HSE06+D3(BJ) gives ZrSn2S3Se3 (P3m1) (-0.5% biaxial strain in the (0001) plane) a lowest optical-branch frequency at the BZ center (negative for an imaginary mode) of 24.47 cm-1.
PET-OMAD-S (machine-learned potential) predicts that BaCa4Cd (P4/mmm) (-1.5% equibiaxial strain in (001)) has a lowest optical-branch frequency at the BZ center (negative for an imaginary mode) of 34.97 cm-1.
CHGNet 0.3.0 (machine-learned potential) gives TiWO4 (C2/m) a lowest optical-branch frequency at the BZ center (negative for an imaginary mode) of 62.23 cm-1.
PBEsol gives Y3Se2SF3 (R32) a lowest optical-branch frequency at the BZ center (negative for an imaginary mode) of 113.3 cm-1, a ⟨ε∞⟩ of 6.500 and a static refractive index n(0) averaged over directions of 2.550.
PET-OMAD-S (machine-learned potential) gives AgNbWAl9 (Fmm2) a lowest optical-branch frequency at the BZ center (negative for an imaginary mode) of -56.84 cm-1.
HSE06 gives BaAl2O4 (P6322) (-1.5% uniaxial strain along [1-100]) a lowest optical-branch frequency at the BZ center (negative for an imaginary mode) of 48.72 cm-1.
PET-OMat-S (machine-learned potential) gives CoNi2Ge3 (P4/mmm) a lowest optical-branch frequency at the BZ center (negative for an imaginary mode) of 45.70 cm-1.
r²SCAN gives CsKLi2O2 (Cm) a lowest optical-branch frequency at the BZ center (negative for an imaginary mode) of 45.80 cm-1.
HSE06+D3(BJ) predicts that Ga5Al3TeSe7 (P3m1) has a lowest optical-branch frequency at the BZ center (negative for an imaginary mode) of 15.16 cm-1.
r²SCAN predicts that Rb2TeBr4 (I4/mmm) has a lowest optical-branch frequency at the BZ center (negative for an imaginary mode) of 27.10 cm-1.
SevenNet-l3i5 (machine-learned potential) predicts that Na2MoO2S2 (C2/c) (remark: doubtful: it relaxed to a cell whose proportions differ from the given one's by over 8%) has a lowest optical-branch frequency at the BZ center (negative for an imaginary mode) of 50.53 cm-1.
Measurements on Al2O3 (phase not stated) find an electronic permittivity of 3.1 (square of refractive index). Measurements on Al2O3 (α (corundum), R-3c) find a refractive index of 1.765 (at 589 nm, single value). r²SCAN predicts that Al2O3 (C2/m) has a lowest optical-branch frequency at the BZ center (negative for an imaginary mode) of -105.4 cm-1, a ⟨ε∞⟩ of 3.040 and a static refractive index n(0) averaged over directions of 1.744.
PET-OMAD-S (machine-learned potential) predicts that W2RuAl (Cmmm) has a lowest optical-branch frequency at the BZ center (negative for an imaginary mode) of -35.62 cm-1.
MACE-MPA-0 (machine-learned potential) gives hcp ruthenium metal a lowest optical-branch frequency at the BZ center (negative for an imaginary mode) of 180.3 cm-1.
rVV10 gives C5P4 (R3c) (under an applied pressure of 1.5 GPa) a lowest optical-branch frequency at the BZ center (negative for an imaginary mode) of 41.66 cm-1.
r²SCAN predicts that BaCaAg2Te2F2 (P4mm) (under an applied pressure of 3 GPa) has a lowest optical-branch frequency at the BZ center (negative for an imaginary mode) of 55.44 cm-1, a ⟨ε∞⟩ of 6.011 and a static refractive index n(0) averaged over directions of 2.452.